Simulation summary

In6GaSn2 [P-3m1, #164] by r²SCAN -> unit-cell volume (9 atoms) 237.6 Å³
TaNBr [Cmmm, #65] by SevenNet-0 (machine-learned potential) -> unit cell volume 205.2 Å³, number of atoms in the cell 12
Al2Ga2SiO8 [C2/m, #12] by MACE-MPA-0 (machine-learned potential) -> unit cell volume (26 atoms) 265.1 Å³
HgCd2S2Se [Imm2] by GGA-PBEsol -> unit cell volume 313.8 Å³, number of atoms in the cell 12
CoNiCu5 [C2/c, #15] by r²SCAN (remark: doubtful) -> volume of the unit cell 316.9 Å³, number of atoms in the cell 28
Ba2MnTeO6 [Fm-3m] by r2SCAN+U -> unit cell volume 558.0 Å³, number of atoms in the cell 40
Sr2CrUO6 [P21/c, #14] by r²SCAN -> cell volume V (20 atoms) 269.8 Å³
IrAu3 [Pm-3m] by PET-OMat-S (machine-learned potential) -> cell volume 67.76 Å³, number of atoms in the cell 4
Au2Ag8In [C2/m, #12] by GGA-PBEsol -> unit cell volume 375.9 Å³, number of atoms in the cell 22, volume per atom 17.09 Å³
Fr2MgZnI6 [P-3m1, #164] by r²SCAN -> unit cell volume 419.7 Å³, number of formula units Z 1
marcasite-type RuSb2 [Pnnm] by r²SCAN -> cell volume V 129.0 Å³, number of atoms in the cell 6
NiAs-type SnCu [P63/mmc, #194] by DFT-LDA -> unit cell volume 70.65 Å³, number of formula units Z 2